We ran GGA-PBEsol on the (111) surface of antifluorite Li2Se (Fm-3m) (13.7 Å film) and found that its surface electron affinity is 1.4 eV.